According to r2SCAN+SOC, conduction electrons in Y4Te3Se2S2 in C2/m, no. 12 has a Seebeck coefficient at 900 K and a carrier concentration of 1e+18 cm⁻³ of -704 μV K⁻¹, a Seebeck coefficient at 900 K and a carrier concentration of 1e+19 cm⁻³ of -506 μV K⁻¹, a Seebeck coefficient at 900 K and a carrier concentration of 1e+20 cm⁻³ of -311 μV K⁻¹ and a Seebeck coefficient at 900 K and a carrier concentration of 1e+21 cm⁻³ of -120 μV K⁻¹.
According to r2SCAN+SOC, conduction electrons in Ca5Mo2N7 in P-1, no. 2 has a Seebeck coefficient at 900 K and a carrier concentration of 1e+18 cm⁻³ of -740 μV K⁻¹, a Seebeck coefficient at 900 K and a carrier concentration of 1e+19 cm⁻³ of -548 μV K⁻¹, a Seebeck coefficient at 900 K and a carrier concentration of 1e+20 cm⁻³ of -350 μV K⁻¹ and a Seebeck coefficient at 900 K and a carrier concentration of 1e+21 cm⁻³ of -158 μV K⁻¹.
According to r2SCAN+SOC, p-type conduction in AgCuZrTe3 in C2/m, no. 12 (remark: The undoped crystal's own electrons and holes change the coefficient by 10 μV/K or more up to 10¹⁸ per cm³ at 300 K, up to 10¹⁹ at 600 K and up to 10²⁰ at 900 K, and the second set's often at heavier doping and lower temperature too. Those values hang on the gap, and on giving electrons and holes the same relaxation time. r2SCAN usually makes a gap too narrow. HSE06 gives these bands a gap of 0.54 eV) has a Seebeck coefficient at 900 K and a carrier concentration of 1e+18 cm⁻³ of 29 μV K⁻¹, a Seebeck coefficient at 900 K and a carrier concentration of 1e+19 cm⁻³ of 70 μV K⁻¹, a Seebeck coefficient at 900 K and a carrier concentration of 1e+20 cm⁻³ of 189 μV K⁻¹ and a Seebeck coefficient at 900 K and a carrier concentration of 1e+21 cm⁻³ of 96 μV K⁻¹.
According to HSE06, holes in HoSF in P4/nmm has a Seebeck coefficient at 900 K and a carrier concentration of 1e+18 cm⁻³ of 704 μV K⁻¹, a Seebeck coefficient at 900 K and a carrier concentration of 1e+19 cm⁻³ of 506 μV K⁻¹, a Seebeck coefficient at 900 K and a carrier concentration of 1e+20 cm⁻³ of 310 μV K⁻¹ and a Seebeck coefficient at 900 K and a carrier concentration of 1e+21 cm⁻³ of 135 μV K⁻¹.
At the r2SCAN+SOC level, holes in ThGeS in I4/mmm (remark: The undoped crystal's own electrons and holes change the coefficient by 10 μV/K or more up to 10²¹ per cm³ at 300 K, up to 10²¹ at 600 K and up to 10²¹ at 900 K, and the second set's often at heavier doping and lower temperature too. Those values hang on the overlap, and on giving electrons and holes the same relaxation time. r2SCAN can close a real gap. HSE06 gives these bands no gap) shows a Seebeck coefficient at 900 K and a carrier concentration of 1e+20 cm⁻³ of 50 μV K⁻¹.
At the r2SCAN+SOC level, p-type conduction in Ag3SnP7 in P21/m, no. 11 (remark: The undoped crystal's own electrons and holes change the coefficient by 10 μV/K or more up to 10¹⁸ per cm³ at 600 K and up to 10¹⁹ at 900 K, and the second set's often at heavier doping and lower temperature too. Those values hang on the gap, and on giving electrons and holes the same relaxation time. r2SCAN usually makes a gap too narrow. HSE06 gives these bands a gap of 1.09 eV) shows a Seebeck coefficient at 900 K and a carrier concentration of 1e+18 cm⁻³ of 51 μV K⁻¹, a Seebeck coefficient at 900 K and a carrier concentration of 1e+19 cm⁻³ of 426 μV K⁻¹, a Seebeck coefficient at 900 K and a carrier concentration of 1e+20 cm⁻³ of 288 μV K⁻¹ and a Seebeck coefficient at 900 K and a carrier concentration of 1e+21 cm⁻³ of 117 μV K⁻¹.
According to r2SCAN+SOC, conduction electrons in BaGaTaO5 in C2/c, no. 15 has a Seebeck coefficient at 900 K and a carrier concentration of 1e+18 cm⁻³ of -673 μV K⁻¹, a Seebeck coefficient at 900 K and a carrier concentration of 1e+19 cm⁻³ of -476 μV K⁻¹, a Seebeck coefficient at 900 K and a carrier concentration of 1e+20 cm⁻³ of -287 μV K⁻¹ and a Seebeck coefficient at 900 K and a carrier concentration of 1e+21 cm⁻³ of -134 μV K⁻¹.
According to HSE06+SOC, electrons in w-BN in P63mc has a Seebeck coefficient at 900 K and a carrier concentration of 1e+18 cm⁻³ of -579 μV K⁻¹, a Seebeck coefficient at 900 K and a carrier concentration of 1e+19 cm⁻³ of -382 μV K⁻¹ and a Seebeck coefficient at 900 K and a carrier concentration of 1e+20 cm⁻³ of -193 μV K⁻¹.
At the HSE06+SOC level, p-type conduction in ordered Mg0.75Cd0.25Te in P-43m, no. 215 shows a Seebeck coefficient at 900 K and a carrier concentration of 1e+18 cm⁻³ of 680 μV K⁻¹, a Seebeck coefficient at 900 K and a carrier concentration of 1e+19 cm⁻³ of 482 μV K⁻¹, a Seebeck coefficient at 900 K and a carrier concentration of 1e+20 cm⁻³ of 288 μV K⁻¹ and a Seebeck coefficient at 900 K and a carrier concentration of 1e+21 cm⁻³ of 123 μV K⁻¹.
At the r2SCAN+SOC level, conduction electrons in Ba2SnOF6 in Cc, no. 9 shows a Seebeck coefficient at 900 K and a carrier concentration of 1e+18 cm⁻³ of -595 μV K⁻¹, a Seebeck coefficient at 900 K and a carrier concentration of 1e+19 cm⁻³ of -397 μV K⁻¹, a Seebeck coefficient at 900 K and a carrier concentration of 1e+20 cm⁻³ of -208 μV K⁻¹ and a Seebeck coefficient at 900 K and a carrier concentration of 1e+21 cm⁻³ of -71 μV K⁻¹.
At the HSE06+SOC level, conduction electrons in rubidium tetrafluoroborate (RbBF4) in Pnma, no. 62 shows a Seebeck coefficient at 900 K and a carrier concentration of 1e+18 cm⁻³ of -564 μV K⁻¹, a Seebeck coefficient at 900 K and a carrier concentration of 1e+19 cm⁻³ of -366 μV K⁻¹ and a Seebeck coefficient at 900 K and a carrier concentration of 1e+20 cm⁻³ of -180 μV K⁻¹.
At the HSE06+SOC level, p-type conduction in Sr3W2O9 in R-3c, no. 167 shows a Seebeck coefficient at 900 K and a carrier concentration of 1e+18 cm⁻³ of 753 μV K⁻¹, a Seebeck coefficient at 900 K and a carrier concentration of 1e+19 cm⁻³ of 554 μV K⁻¹, a Seebeck coefficient at 900 K and a carrier concentration of 1e+20 cm⁻³ of 357 μV K⁻¹ and a Seebeck coefficient at 900 K and a carrier concentration of 1e+21 cm⁻³ of 165 μV K⁻¹.